Simulation summary

crystal	theory	density [g/cm³]	Young's modulus [GPa]	mean coordination	formation energy [eV/atom]
amorphous As10Te90	r2SCAN+rVV10	5.656	18.978	2.316	0.127